First-principles data

| formula | symmetry | theory | result |
|---|---|---|---|
| Ca2 Mg3 Pd2 | C2/m, monoclinic | DFT-r2SCAN | average Bader volume of Ca 15.8 Å^3; average Bader volume of Mg 13.0 Å^3; average Bader volume of Pd 44.6 Å^3 |
| Ca3 Ge2 Zn9 | Immm, orthorhombic | DFT-r2SCAN | average Bader volume of Ca 13.9 Å^3; average Bader volume of Zn 18.9 Å^3; average Bader volume of Ge 23.1 Å^3 |
| Mg5 Ni1 | C2/m, monoclinic | DFT-r2SCAN | average Bader volume of Mg 12.4 Å^3; average Bader volume of Ni 52.5 Å^3 |
| Cs2 Np2 Se6 V1 | C2/m, monoclinic | r²SCAN+rVV10 | average Bader volume of Cs 37.9 Å^3; average Bader volume of Np 20.4 Å^3; average Bader volume of V 12.4 Å^3; average Bader volume of Se 35.5 Å^3 |
| ordered CaIn0.75Al0.25 | P4/mmm, tetragonal | DFT-r2SCAN | average Bader volume of Ca 15.5 Å^3; average Bader volume of In 40.6 Å^3; average Bader volume of Al 37.6 Å^3 |
| FeB-type YCu | Pnma | DFT-r2SCAN | average Bader volume of Y 17.9 Å^3; average Bader volume of Cu 25.1 Å^3 |
| F4 Na2 O1 V1 | C2/c, monoclinic | r²SCAN+U | average Bader volume of Na 8.4 Å^3; average Bader volume of V 7.2 Å^3; average Bader volume of O 18.5 Å^3; average Bader volume of F 14.9 Å^3 |
| CdZnSn2As4 | I-4 | r²SCAN+rVV10 | average Bader volume of Cd 22.9 Å^3; average Bader volume of Zn 16.3 Å^3; average Bader volume of Sn 24.9 Å^3; average Bader volume of As 30.6 Å^3 |
| O9 Sc4 Sr3 | R3, rhombohedral | DFT-r2SCAN | average Bader volume of Sr 17.4 Å^3; average Bader volume of Sc 8.6 Å^3; average Bader volume of O 14.7 Å^3 |
| Sr8Bi4H2O | I4/mmm | r²SCAN+rVV10 | average Bader volume of Sr 20.9 Å^3; average Bader volume of Bi 58.5 Å^3; average Bader volume of O 17.6 Å^3; average Bader volume of H 11.8 Å^3 |
| Co3 Mg1 Sb3 Ta2 | Cc, monoclinic | DFT-r2SCAN | average Bader volume of Mg 5.7 Å^3; average Bader volume of Ta 15.4 Å^3; average Bader volume of Co 15.4 Å^3; average Bader volume of Sb 24.6 Å^3 |
| Co1 Rh1 Y3 | P21/m, monoclinic | DFT-r2SCAN | average Bader volume of Y 18.4 Å^3; average Bader volume of Co 23.7 Å^3; average Bader volume of Rh 37.2 Å^3 |
| Al1 Ba1 Mg2 Zn4 | R-3m, rhombohedral | DFT-r2SCAN | average Bader volume of Ba 31.2 Å^3; average Bader volume of Mg 8.0 Å^3; average Bader volume of Zn 27.5 Å^3; average Bader volume of Al 17.7 Å^3 |
| Ba13 In2 | P-1, triclinic | DFT-r2SCAN | average Bader volume of Ba 56.2 Å^3; average Bader volume of In 70.0 Å^3 |
| SrZrO3 | P4/mbm | DFT-r2SCAN | average Bader volume of Sr 16.8 Å^3; average Bader volume of Zr 9.8 Å^3; average Bader volume of O 14.4 Å^3 |
| Al2 Pd9 V1 | P4/mmm, tetragonal | DFT-r2SCAN | average Bader volume of V 9.9 Å^3; average Bader volume of Pd 16.5 Å^3; average Bader volume of Al 7.5 Å^3 |
| Hf2CuZn3 | Fmmm | DFT-r2SCAN | average Bader volume of Hf 15.2 Å^3; average Bader volume of Cu 16.5 Å^3; average Bader volume of Zn 16.6 Å^3 |
| Ba1 Hg6 | Pnma, orthorhombic | DFT-r2SCAN | average Bader volume of Ba 28.1 Å^3; average Bader volume of Hg 27.7 Å^3 |
| cubic perovskite BaRuO3 | Pm-3m, cubic | DFT-r2SCAN | average Bader volume of Ba 20.4 Å^3; average Bader volume of Ru 10.5 Å^3; average Bader volume of O 11.3 Å^3 |
| ordered BaZr0.5Ti0.5S3 | R-3m, rhombohedral | DFT-r2SCAN | average Bader volume of Ba 27.4 Å^3; average Bader volume of Zr 11.9 Å^3; average Bader volume of Ti 8.6 Å^3; average Bader volume of S 28.1 Å^3 |
| Sr4ZnIn3 | P4/mmm | DFT-r2SCAN | average Bader volume of Sr 22.0 Å^3; average Bader volume of Zn 38.2 Å^3; average Bader volume of In 44.6 Å^3 |
| La2 Mn1 P3 Pt7 | I-4m2, tetragonal | DFT-r2SCAN | average Bader volume of La 19.1 Å^3; average Bader volume of Mn 10.5 Å^3; average Bader volume of Pt 19.7 Å^3; average Bader volume of P 14.4 Å^3 |
| Nb6 Ta5 Zr1 | Immm, orthorhombic | DFT-r2SCAN | average Bader volume of Zr 15.6 Å^3; average Bader volume of Ta 19.4 Å^3; average Bader volume of Nb 18.0 Å^3 |
| Cr1 O5 Y2 | Pnma, orthorhombic | r²SCAN+U | average Bader volume of Y 12.5 Å^3; average Bader volume of Cr 7.7 Å^3; average Bader volume of O 14.4 Å^3 |